Calculations on rock-salt SnS with GGA-PBEsol yield a conventional cell volume of 188.8 Å³, a number of formula units Z of 4 and a volume per atom of 23.60 Å³.
With DFT-LDA, we obtain for BaSrNb2O6 (P4/mmm) a cell volume V of 129.6 Å³, a number of atoms in the cell of 10 and a volume per atom of 12.96 Å³.
With r²SCAN, we obtain for the La-Ag-Au compound LaAg2Au2 (No. 12) a volume of the conventional unit cell (Z = 2) of 218.6 Å³.
With optPBE-vdW, we obtain for Na2TlPO4 (No. 121) a volume of the conventional unit cell (16 atoms) of 239.7 Å³.
Calculations on Zr3ReAl3Si2 (zirconium rhenium aluminum silicide) (No. 189) with r2SCAN+rVV10 yield a unit cell volume of 154.4 Å³ and a number of formula units Z of 1.
With PBEsol+D3(BJ), we obtain for SrAl2S2Se2 (No. 66) a volume of the conventional unit cell of 660.4 Å³ and a number of formula units Z of 4.
With GGA-PBEsol, we obtain for MgCaO2 (magnesium calcium oxide) (No. 166) a volume of the unit cell (hexagonal axes, Z = 3) of 137.2 Å³.
Calculations on K3RbCr2O8 (P-3m1) with GGA-PBE (remark: doubtful) yield a conventional cell volume of 278.1 Å³ and a number of formula units Z of 1.
Calculations on UIr2Si2 (P4/nmm) with r²SCAN yield a unit cell volume (Z = 2) of 167.6 Å³.
With PET-OMAD-S (machine-learned potential), we obtain for Mg3S2Te (No. 156) a unit cell volume (6 atoms) of 154.6 Å³.
Calculations on Pb2SnGeTe4 (No. 166) with r2SCAN+rVV10 yield a unit cell volume (hexagonal axes) of 757.0 Å³ and a number of formula units Z of 3.
Calculations on D022 VAl3 (I4/mmm) with GGA-PBE yield a volume of the conventional unit cell of 118.0 Å³ and a number of formula units Z of 2.